Computed values

We ran rVV10 on MoVTe₄ [P6̄m2, No. 187] (-4.5% strain applied along the [11̄00] axis) (remark: without LO-TO splitting) and found that its ω_max(Γ) is 285 cm-1.